Calculated properties

We ran HSE06 + spin-orbit coupling on holes in the valence band of triclinic BiNbO4 and found that its thermopower at 600 K for a doping level of 1e+18 cm⁻³ is 659 μV K⁻¹, its thermopower at 600 K for a doping level of 1e+19 cm⁻³ is 460 μV K⁻¹, its thermopower at 600 K for a doping level of 1e+20 cm⁻³ is 262 μV K⁻¹ and its thermopower at 600 K for a doping level of 1e+21 cm⁻³ is 73 μV K⁻¹.
When AlB2-type BaGa2 is calculated with r²SCAN, the principal EFG component Vzz at the Ba site is -5.25 ×10²¹ V/m², the Ba-site field-gradient asymmetry parameter is 0.00, the Ba NQCC (absolute value) is 30.0 MHz, the highest zero-field quadrupole resonance frequency of the Ba nuclei is 15.0 MHz, the principal EFG component Vzz at the Ga site is 3.48 ×10²¹ V/m² and the Ga-site field-gradient asymmetry parameter is 0.00.
When ordered Cd0.75Zn0.25Se [No. 38] is calculated with WC, the formation energy from the elements is -0.51 eV/atom.
When InRhF6 [R-3] is calculated with r²SCAN, the cell volume per atom is 13.1 Å3/atom.
When K2CrCl5·H2O [No. 62] is calculated with r2SCAN+U, the K 3p electron count per atom (filled states) is 6.0, the occupied K 3p band center relative to the valence band maximum is -11.40 eV, the Cr 3d electron count per atom (filled states) is 4.2, the occupied Cr 3d band center relative to the valence band maximum is -1.65 eV, the O 2p electron count per atom (filled states) is 5.0 and the occupied O 2p band center relative to the valence band maximum is -5.00 eV.
When Al1 Nb1 Zn1 [No. 38] is calculated with r²SCAN, the ⟨q_Bader⟩(Nb) is 0.49 e, the ⟨q_Bader⟩(Zn) is -0.93 e and the ⟨q_Bader⟩(Al) is 0.51 e.
When Bi1 Gd6 O12 [No. 148] (at 300 kelvin) is calculated with r²SCAN (remark: metallic, and in good metals electrons carry most of the heat; the lattice part leaves out scattering by electrons, so may be too high), the κL is 5.6 W/m·K, the κ_lat without phonon-isotope scattering is 5.6 W/m·K, the phonon thermal conductivity for a grain size of 100 nm is 3.6 W/m·K, the lattice thermal diffusivity αL is 2.3 mm²/s, the constant-volume heat capacity is 2.39 MJ/(m³ K) and the heat-capacity-weighted phonon–phonon linewidth in per cent of frequency is 2.0.
When As1 Ca5 In2 [No. 140] is calculated with r²SCAN, the electron population outside the atomic regions per formula unit is 0.38.
When Cl6 Cr1 Na3 [No. 163] is calculated with r2SCAN+U shifted to the HSE06 gap, the direct-transition absorption onset at α = 1 × 10⁴ cm⁻¹ is 4.41 eV, the theoretical blueshift of the absorption onset from the bandgap is 0.05 eV, the direct-transition absorption onset at α = 10 × 10⁴ cm⁻¹ is 4.68 eV, the α_direct at λ = 589 nm is 0.00 per μm and the photovoltaic efficiency limit of a 0.5 μm film from direct optical transitions is 0.0 %.
We ran r²SCAN on F1 K2 O3 P1 [No. 62] and found that its highest infrared-active longitudinal optical mode frequency is 1231 cm⁻¹.
We ran r2SCAN+U on Ba1 Ni1 O8 S2 [No. 12] and found that its principal EFG component Vzz at the Ba site is -15.2 ×10²¹ V/m², its Ba-site field-gradient asymmetry parameter is 0.40, its Ba NQCC (absolute value) is 86.7 MHz, its highest zero-field quadrupole resonance frequency of the Ba nuclei is 44.5 MHz, its principal EFG component Vzz at the Ni site is -1.44 ×10²¹ V/m² and its Ni-site field-gradient asymmetry parameter is 0.22.
We ran r2SCAN with HSE06 band edges on a Li-on-Sr substitution in Ba2 O6 Sr1 W1 [No. 148] (under the most favorable growth conditions for the defect) and found that its defect formation energy at mid-gap is 0.13 eV.